Computed values

Formula, Symmetry, Case, Method, Remark, Result
Al4N2PAs, P3m1, -, WC, -, density of electronic states g(E) within roughly 0.2 eV on either side of the Fermi level 0.064 states/eV per atom
spodumene (LiAlSi₂O₆), -, "titanium at the aluminum position (Ti(Al)), in the growth environment that most promotes this defect", r2SCAN with HSE06 band edges, -, ΔE_f(q = +1) with the Fermi energy at the VBM -3.77 eV; ΔE_f(q = -1) with the Fermi energy at the VBM 6.56 eV; ΔE_f(q = -2) with the Fermi energy at the VBM 13.78 eV; ΔE_f(q = -3) with the Fermi energy at the VBM 20.55 eV
inverse Heusler Fe2CoSi, F-43m, "+1.5% biaxial strain in the (001) plane, other dimensions held", DFT-LDA, -, calculated band gap E_g 0.00 eV
Gd₆IrO₁₂, R3̄, T = 300 K, r2SCAN meta-GGA, -, κ_L 4.7 W/(m·K); k_L (no isotope scattering) 4.7 W/(m·K); κ_L at 100 nm grain size 3.0 W/(m·K); thermal diffusivity of the lattice 2.0 mm²/s; volumetric heat capacity at constant volume 2.39 MJ/(m³ K); C_v-weighted anharmonic phonon linewidth as % of frequency 2.1
FeNi4Pt4, I4/mmm, -, r2SCAN meta-GGA, -, μ_0M 0.81 T; spin polarisation at the Fermi level -48 %
KTlHgSe2, Pccm, -, r2SCAN+rVV10, -, formation energy per atom -0.56 eV/atom
LuPt₂Cu₃, R3m, -, r2SCAN meta-GGA, -, absorptive part ε_2 of the interband dielectric function averaged from 800 to 2500 nm 47
CuPS, Pnma, -, r2SCAN meta-GGA, -, imaginary dielectric function ε_2 (interband only) at 0.5 eV 1.5; imaginary dielectric function ε_2 (interband only) at 0.75 eV 2.0; imaginary dielectric function ε_2 (interband only) at 1 eV 2.1; imaginary dielectric function ε_2 (interband only) at 1.25 eV 2.7; imaginary dielectric function ε_2 (interband only) at 1.5 eV 3.0; imaginary dielectric function ε_2 (interband only) at 2 eV 4.5
epsilon-indium(II) selenide, -, shear strain of +3.38% between the [11̄00] and [0001] directions, rVV10, -, lowest zone-center optical phonon frequency (negative if imaginary) 16.56 cm^-1
MgLa₂, Cmcm, "(001) face, 8.6 Å slab", r2SCAN+SOC, doubtful: it includes the strain energy of another functional's geometry, surface energy σ 0.82 J m⁻²
2H-tungsten(IV) selenide, -, T = 300 K, r2SCAN+rVV10, -, median mean free path of heat-carrying phonons 150 nm; κ-weighted median phonon speed 2.6 km s⁻¹; thermal-conductivity-weighted median phonon lifetime 48 ps
CaMn₂Si₂C, P4/mmm, -, r2SCAN meta-GGA, -, reflectivity (450 nm) 46 %; reflectivity (550 nm) 51 %; reflectivity (633 nm) 57 %; reflectivity (650 nm) 57 %
B20 RuGe, -, -, r2SCAN meta-GGA, -, rigidity modulus 89.7 GPa; modulus of elasticity in tension 232 GPa
Fe2CoPd3, Cmmm, -, r2SCAN meta-GGA, -, Bader volume averaged over Fe sites 10.9 Å^3; Bader volume averaged over Co sites 11.3 Å^3; Bader volume averaged over Pd sites 16.0 Å^3
substitutional S on the As site at the Ag(110)/GaAs(110) interface, -, 2.2×10¹⁴ cm⁻², HSE06 hybrid DFT, a lone dopant may differ; an idealized interface; the same calculation in r2SCAN failed its lab check on Si and Ge, "n-type SBH modulation by the interfacial dopant, relative to the undoped contact -0.02 eV"
Mn2Co2RhPtAl2, P-4m2, -, r2SCAN meta-GGA, -, electric field gradient V_zz at Mn 0.05 ×10²¹ V/m²; (V_xx − V_yy)/V_zz at the Rh site 0.00